Computed values

Task: estimate the r2SCAN+U (on a learned potential's structures, which DFT didn't relax again where its forces were small, with any size correction from that potential's own relaxations) result for Ni₃V₂O₈ [P4₃32] (ion: Cu, by: interstitial, directions: 1).
Answer: lowest energy barrier for long-range migration of interstitial Cu 2.83 eV